DFT (r2SCAN) gives RbAlMo2O8 in P-3m1 a cell volume of 200.3 Å³, a number of formula units Z of 1 and a volume per atom of 16.69 Å³.
DFT (r2SCAN) predicts that trigonal Mn₂Ge₃ in P3̄m1, trigonal has a volume of the conventional unit cell of 83.05 Å³ and a number of atoms in the cell of 5.
SevenNet-0 (machine-learned potential) predicts that orthorhombic CoFe₇B₄ in Amm2, orthorhombic has a unit cell volume of 215.3 Å³ and a number of formula units Z of 2.
PET-OMAD-S (machine-learned potential) gives tetragonal ZrTaC₂ in P4/mmm, tetragonal a unit cell volume (Z = 1) of 46.82 Å³.
MS2 gives Ba2TiSnO6 in Fm-3m a unit-cell volume of 535.5 Å³ and a number of atoms in the cell of 40.
r2SCAN+rVV10 predicts that monoclinic Ba₃Pt₂Sb₄ in C2/m, monoclinic has a unit cell volume of 540.0 Å³ and a number of atoms in the cell of 18.
DFT (PBEsol) predicts that tetragonal Ti₅SnSi₂ in I4/mcm, tetragonal has a unit cell volume of 518.1 Å³, a number of formula units Z of 4 and a volume per atom of 16.19 Å³.
DFT (LDA) predicts that rhombohedral Sc₂RhZn₃ in R3̄m, rhombohedral has a unit-cell volume (hexagonal axes) of 275.8 Å³ and a number of atoms in the cell of 18.
PET-OMAD-S (machine-learned potential) gives trigonal YScAlN₃ in P3m1, trigonal a volume of the unit cell of 67.25 Å³ and a number of formula units Z of 1.
r2SCAN+rVV10 predicts that NaBiO2 in Fdd2 has a unit cell volume (Z = 8) of 480.0 Å³.
DFT (PBEsol) predicts that AuBi in I4/m has a conventional cell volume (16 atoms) of 419.1 Å³.
DFT (r2SCAN) predicts that orthorhombic CaLa₃AlSi₅ in Amm2, orthorhombic has a cell volume V (Z = 2) of 462.8 Å³.
DFT (PBE) gives tetragonal KAlTe₂ in I4/mcm, tetragonal a unit cell volume (16 atoms) of 538.7 Å³ and a volume per atom of 33.67 Å³.
DFT (LDA) predicts that tetragonal Al₃P₂As in I4̄m2, tetragonal has a conventional cell volume (Z = 2) of 249.0 Å³.
hybrid DFT (HSE06) predicts that cubic Ba₂ZrHfO₆ in Fm3̄m, cubic has a unit cell volume of 582.2 Å³ and a number of formula units Z of 4.
Stillinger-Weber (force field) predicts that orthorhombic Cd₈SeTe₇ in Pmm2, orthorhombic has a unit cell volume of 530.3 Å³ and a number of atoms in the cell of 16.
MACE-MPA-0 (machine-learned potential) gives orthorhombic CaYPd₆Au₄ in Immm, orthorhombic a volume of the conventional unit cell (Z = 2) of 464.3 Å³.
DFT (PBEsol) predicts that Na9Sn4 in Cmcm has a cell volume (52 atoms) of 1444 Å³.
DFT (PBEsol) predicts that A15 Nb₃Ga has a conventional cell volume (Z = 2) of 134.0 Å³ and a volume per atom of 16.76 Å³.
r2SCAN+rVV10 gives rhombohedral Cr₃Mo₃Ge₂ in R32, rhombohedral a unit cell volume (hexagonal axes, 24 atoms) of 320.8 Å³.
DFT (r2SCAN) gives Nb6CoCu in Pm-3 a unit cell volume (8 atoms) of 130.8 Å³ and a volume per atom of 16.35 Å³.
rVV10 predicts that Hf2VTe6 in C2/m has a unit cell volume of 549.9 Å³, a number of formula units Z of 2 and a volume per atom of 30.55 Å³.
DFT (PBE) gives rock-salt HfN a unit-cell volume (Z = 4) of 94.35 Å³.
SOGGA11 gives rhombohedral Sn₃Ge₃Si₂ in R3m, rhombohedral a unit-cell volume (hexagonal axes) of 626.5 Å³ and a number of formula units Z of 3.
DFT (r2SCAN) predicts that Cd2(SeO4)(OH)2 in C2/c has a volume of the unit cell (44 atoms) of 550.0 Å³ and a volume per atom of 12.50 Å³.
MACE-MPA-0 (machine-learned potential) predicts that trigonal Sc₃Te₂Se in P3̄m1, trigonal has a unit-cell volume (Z = 1) of 143.1 Å³ and a volume per atom of 23.86 Å³.
DFT (r2SCAN) gives tetragonal Mn₄OsIr₂Ga in P4/mmm, tetragonal a conventional cell volume of 110.2 Å³ and a number of atoms in the cell of 8.
DFT (r2SCAN) predicts that rhombohedral In₃Hf₄N₃ in R3̄m, rhombohedral has a unit cell volume (hexagonal axes) of 485.4 Å³ and a number of atoms in the cell of 30.
DFT (r2SCAN) predicts that orthorhombic Tm₂Ni₃In₅ in Cmc2₁, orthorhombic has a cell volume (Z = 4) of 772.8 Å³.
r2SCAN+rVV10 gives orthorhombic CaI₂ in Pbcn, orthorhombic a unit-cell volume (Z = 4) of 485.0 Å³.
DFT (LDA) predicts that orthorhombic Sr₄SSe₃ in Cmmm, orthorhombic has a unit cell volume (16 atoms) of 449.3 Å³ and a volume per atom of 28.08 Å³.
DFT (r2SCAN) gives cubic LaAg₂Al in Fm3̄m, cubic a cell volume (16 atoms) of 353.8 Å³.